{"formula": "tetragonal ScZr2Cu2", "sg": "No. 127", "xc": "DFT (r2SCAN)", "reflectance dip wavelength [nm]": 430, "dip reflectance [%]": 35}
{"formula": "tetragonal TiCoPd2", "sg": "No. 123", "xc": "DFT (r2SCAN)", "reflectance dip wavelength [nm]": 400, "dip reflectance [%]": 58}